MgGaAlTe3Se (P1) / r2SCAN + SOC / intrinsic conductivity normalised by the relaxation time τ at 900 K 0.00010 ×10¹⁸ per Ω m s
Ni₂Si₃Zr₂ (Cmcm), compare: mixture / DFT (LDA) / V_0 (LDA) 14.11 Å3/atom / E_f (LDA) -0.901 eV per atom
(NH4)2MnF6 (P63mc) / DFT-HSE06 / calculated min. direct gap 5.70 eV
CdCu₂S₂Se₂Sn (Fmm2), Hᵢ defect, in the growth regime where the defect forms most readily / r2SCAN with HSE06 band edges / formation energy with the Fermi level at midgap 1.25 eV
dinickel trisulfide (R3̄) / DFT-r2SCAN / Ni-3d N(E_F) per eV per Ni atom 0.32 / S-3p N(E_F) per eV per S atom 0.28
TaCuZn (I4mm) / DFT-r2SCAN / density of states at the Fermi level with spin-orbit coupling 0.46 per eV per atom / cohesive energy E_c including the spin-orbit interaction 4.32 eV per atom
InO₃Sc (R3̄), Hᵢ defect, in the growth regime where the defect forms most readily / r2SCAN with HSE06 band edges / formation energy with the Fermi level at midgap 0.57 eV
ScCuZn2 (Cmcm) / DFT-r2SCAN / elastic stiffness C44 39.2 GPa / elastic stiffness C55 76.9 GPa / elastic stiffness C66 29.5 GPa
NiSe₅Y₇ (Cmcm) / DFT-r2SCAN / g(E_F) 0.50 per eV per atom
Sb6STe8, neutral Te vacancy (site 2 of 3) in a sheet, 30-atom cell / HSEsol (remark: doubtful) / EA 4.40 eV
GeSiTe glass (atomic ratio Ge:Si:Te = 22:25:53) / r2SCAN+rVV10 (remark: a learned potential made the glass) / material density 4.725 g/cm³ / modulus of elasticity in tension 26.628 GPa / average CN 2.923 / mean bond length ⟨d⟩ 2.569 angstrom / formation energy relative to the pure elements 0.053 eV per atom
Al₅AsInSb₅ (P3m1), under biaxial strain of +3% in the (112̄0) plane, other dimensions fixed / DFT-r2SCAN / lowest optical phonon frequency at Γ (imaginary shown as negative) 32.78 cm-1